First-principles data

PET-OMat-S (machine-learned potential) gives Ca₂ZrMnO₆ in #225 (remark: not the ground state) a volume of the conventional unit cell of 491.9 Å³ and a number of formula units Z of 4.

PET-MAD-S 1.6 (machine-learned potential) predicts that SnAs2S2Te2 in I-4m2 has a volume of the conventional unit cell (Z = 2) of 354.7 Å³.

DFT-PBEsol gives YSeO3F in P21/m a volume of the conventional unit cell (Z = 2) of 197.7 Å³ and a volume per atom of 16.48 Å³.

optB88-vdW predicts that HfSSe in #156 has a volume of the conventional unit cell of 71.97 Å³ and a number of formula units Z of 1.

r2SCAN+D4 predicts that AgCuBi2S2Te2 in C2 has a volume of the conventional unit cell (Z = 2) of 468.8 Å³ and a volume per atom of 29.30 Å³.

HSE06+D3(BJ) predicts that Br4ICl3 in Imm2 (remark: doubtful: it relaxed to a cell whose proportions differ from the given one's by over 8%) has a volume of the conventional unit cell of 488.5 Å³, a number of formula units Z of 2 and a volume per atom of 30.53 Å³.

DFT-HSE06 predicts that SrAuZnGa in #160 has a volume of the conventional unit cell (hexagonal axes, 12 atoms) of 290.1 Å³.

DFT-r2SCAN predicts that La₂AgSi₃ in #44 has a volume of the conventional unit cell (Z = 2) of 270.4 Å³.

DFT-r2SCAN gives LuNbO₃ in #148 a volume of the conventional unit cell (hexagonal axes) of 1224 Å³, a number of atoms in the cell of 90 and a volume per atom of 13.60 Å³.

r2SCAN+rVV10 gives ordered InAs₀.₇₅P₀.₂₅ in #215 a volume of the conventional unit cell (8 atoms) of 219.4 Å³.

DFT-HSE06 gives Y3GeSi4 in Amm2 a volume of the conventional unit cell (16 atoms) of 319.4 Å³ and a volume per atom of 19.96 Å³.

DFT-r2SCAN gives TaWB₂ in #38 a volume of the conventional unit cell of 86.08 Å³, a number of formula units Z of 2 and a volume per atom of 10.76 Å³.

DFT-r2SCAN predicts that GdNi₂Be₃ in #191 has a volume of the conventional unit cell of 74.22 Å³ and a number of formula units Z of 1.

r2SCAN+U gives Ca2VO3 in P-3m1 a volume of the conventional unit cell of 73.74 Å³, a number of atoms in the cell of 6 and a volume per atom of 12.29 Å³.

DFT-r2SCAN predicts that BaSi2 in I41/amd has a volume of the conventional unit cell of 309.7 Å³ and a number of atoms in the cell of 12.

DFT-r2SCAN predicts that KSeO2Br in P21/m has a volume of the conventional unit cell (Z = 2) of 242.5 Å³ and a volume per atom of 24.25 Å³.

DFT-r2SCAN gives Hf₂SiN₄ in #14 a volume of the conventional unit cell of 304.1 Å³ and a number of formula units Z of 4.

DFT-r2SCAN predicts that CaMg₂Ga₄ in #15 has a volume of the conventional unit cell of 581.6 Å³ and a number of atoms in the cell of 28.

PET-OMAD-S (machine-learned potential) gives LiNbO₃ in #127 a volume of the conventional unit cell of 112.4 Å³ and a number of atoms in the cell of 10.

r2SCAN+U+rVV10 gives CsWCl4 in P4/mmm a volume of the conventional unit cell of 191.6 Å³ and a number of formula units Z of 1.

PET-OMat-S (machine-learned potential) predicts that La₃YTi₄O₁₂ in #229 has a volume of the conventional unit cell of 490.4 Å³, a number of atoms in the cell of 40 and a volume per atom of 12.26 Å³.

r2SCAN+rVV10 predicts that Sc₂S in #194 has a volume of the conventional unit cell of 125.3 Å³, a number of atoms in the cell of 6 and a volume per atom of 20.88 Å³.

r2SCAN+D4 gives Sb₂TeSe₂ in #160 a volume of the conventional unit cell (hexagonal axes, 15 atoms) of 438.8 Å³.

DFT-r2SCAN predicts that PuB₂ in #191 has a volume of the conventional unit cell (3 atoms) of 35.37 Å³.

DFT-r2SCAN gives La₂Se₂HF in #187 a volume of the conventional unit cell (6 atoms) of 123.4 Å³.

DFT-r2SCAN gives CaN₂ in #139 a volume of the conventional unit cell (Z = 4) of 154.0 Å³.

DFT-PBEsol gives KAg₂BiCl₆ in #148 a volume of the conventional unit cell (hexagonal axes) of 900.6 Å³, a number of atoms in the cell of 30 and a volume per atom of 30.02 Å³.

DFT-r2SCAN predicts that LiEuPt₂P₂ in #164 has a volume of the conventional unit cell (6 atoms) of 101.5 Å³.

r2SCAN+rVV10 predicts that BaGa₂GeTe₅ in #46 has a volume of the conventional unit cell (Z = 4) of 1194 Å³ and a volume per atom of 33.17 Å³.

PET-OMat-S (machine-learned potential) predicts that Pt₃Ir in #187 has a volume of the conventional unit cell (Z = 1) of 61.67 Å³.

DFT-r2SCAN predicts that KNaMn₂As₂ in #129 has a volume of the conventional unit cell of 271.9 Å³, a number of atoms in the cell of 12 and a volume per atom of 22.66 Å³.

DFT-r2SCAN predicts that Fe2AsP in P21/m has a volume of the conventional unit cell of 101.1 Å³ and a number of formula units Z of 2.